Within r2SCAN+U, CuAuCrO5 (space group P-1) is found to have a cell volume V (16 atoms) of 254.9 Å³.
Within r2SCANh, Y7AlNb8O32 (space group P1) is found to have a cell volume V of 579.4 Å³ and a number of formula units Z of 1.